First-principles data

Within DFT (PBEsol), La3YCo4 intermetallic (space group Imm2) is found to have a cell volume V of 337.3 Å³ and a number of formula units Z of 2.

the tantalum vanadium oxide TaV3O8 (space group R-3) was studied in HSE06 hybrid DFT, where its cell volume V (hexagonal axes) equals 340.2 Å³ and its number of formula units Z equals 3.

HfTiZnGa intermetallic (space group I-4m2) was studied in r2SCAN meta-GGA, where its cell volume V (8 atoms) equals 132.8 Å³.

Within HSE06 hybrid DFT, Sn13C (space group I-4m2) is found to have a cell volume V of 895.5 Å³ and a number of formula units Z of 2.

In2Ga2PSbAs2 (space group Pm) was studied in DFT-LDA, where its cell volume V equals 204.2 Å³ and its number of formula units Z equals 1.

Within PBE+D3, Sb4O3S3 (space group C2) is found to have a cell volume V (20 atoms) of 450.5 Å³.

Within HSE06 hybrid DFT, Au2Ag6Bi intermetallic (space group Immm) is found to have a cell volume V (Z = 2) of 342.8 Å³ and a volume per atom of 19.04 Å³.

Within r2SCAN meta-GGA, Mg3Zn2Se2Te3 (space group Imm2) is found to have a cell volume V of 576.1 Å³, a number of formula units Z of 2 and a volume per atom of 28.81 Å³.

Within PET-MAD-S 1.6 (machine-learned potential), ordered W0.5Mo0.5C (space group Pmm2) is found to have a cell volume V (4 atoms) of 41.90 Å³.

B2AsSb (space group P-4m2) was studied in r2SCAN meta-GGA, where its cell volume V (Z = 1) equals 63.53 Å³ and its volume per atom equals 15.88 Å³.

SiS2 (space group P-31c) was studied in r²SCAN+D4, where its cell volume V equals 1490 Å³, its number of atoms in the cell equals 78 and its volume per atom equals 19.10 Å³.

CoOs(NH3)6(SCN)6 (space group P-1) was studied in r²SCAN+rVV10, where its cell volume V (Z = 1) equals 499.0 Å³ and its volume per atom equals 11.34 Å³.

Within DFT-LDA, the hafnium tin selenide HfSnSe4 (space group Cmmm) is found to have a cell volume V (12 atoms) of 309.3 Å³ and a volume per atom of 25.77 Å³.

the iron oxide FeO (space group C2/c) was studied in r²SCAN+U, where its cell volume V (8 atoms) equals 82.40 Å³ and its volume per atom equals 10.30 Å³.

Within r2SCAN meta-GGA, Ni5Al6 (space group Cmcm) is found to have a cell volume V (44 atoms) of 550.0 Å³.

W2SeTe3 (space group Cm) was studied in r²SCAN+rVV10, where its cell volume V (24 atoms) equals 588.1 Å³ and its volume per atom equals 24.50 Å³.

ZrW3S5Te3 (space group P3m1) was studied in r²SCAN+D3(BJ), where its cell volume V (Z = 1) equals 254.5 Å³.

Within MACE-MPA-0+D3(BJ) (machine-learned potential), ordered In0.5Al0.5N (space group Pmn2_1) is found to have a cell volume V (8 atoms) of 101.7 Å³.

the titanium silicide TiSi (space group Cmmm) was studied in DFT (PBEsol), where its cell volume V equals 56.51 Å³, its number of formula units Z equals 2 and its volume per atom equals 14.13 Å³.

PtCoOSe (space group R3m) was studied in DFT (PBE), where its cell volume V (hexagonal axes, Z = 3) equals 170.6 Å³ and its volume per atom equals 14.22 Å³.

Within PET-OMat-S (machine-learned potential), Na2CdSiSeS3 (space group Cmc2_1) is found to have a cell volume V (32 atoms) of 722.4 Å³.

Within PET-MAD-S 1.6 (machine-learned potential), ordered In0.5Al0.5Sb0.5As0.5 (space group R3m) is found to have a cell volume V (hexagonal axes, 12 atoms) of 343.4 Å³.

Within PET-MAD-S 1.6 (machine-learned potential), the iridium cobalt germanide IrCoGe (space group P6_3/mmc) is found to have a cell volume V of 76.24 Å³ and a number of formula units Z of 2.

Ta12FeOsRu2 (space group Cm) was studied in r²SCAN+rVV10, where its cell volume V (32 atoms) equals 525.4 Å³.